First-principles data

compound, symmetry, method, result
CsBaAuGe4, P21/m, r2SCAN+rVV10, D_calc 5.93 g cm⁻³; cohesive energy (E_coh) 3.69 eV/atom
Cs3Au3As2, "Cmcm, No. 63", HSE06, calculated VBM–CBM gap 1.8 eV